[GGA-PBEsol] NaCdSbS3 [C2/c]: volume = 22 Å³ per atom